Calculated properties

rock-salt ZnO (Fm-3m), +1.5% uniaxial strain along [001], other dimensions held
functional: r2SCAN
E_strain: 1.683 meV atom⁻¹
axial stress under uniaxial loading (tensile positive): 3.502 GPa

trigonal GaAlNP (P3m1, no. 156), uniaxial strain ∥ [11-20]: -0.75%
functional: optB88-vdW
E_strain: 0.365 meV atom⁻¹
axial stress under uniaxial loading (tensile positive): -1.121 GPa

orthorhombic SrMgZn2F8 (Cmmm, no. 65), ε_biax = +1.6% in the (001) plane
functional: r2SCAN
E_strain: 2.982 meV atom⁻¹
average in-plane normal stress (+ tensile, − compressive): 2.244 GPa

wurtzite gallium nitride (P6_3mc, no. 186), uniaxial strain ∥ [1-100]: -1.2%
functional: PET-MAD-S 1.6 (machine-learned potential)
E_strain: 1.542 meV atom⁻¹
axial stress under uniaxial loading (tensile positive): -3.566 GPa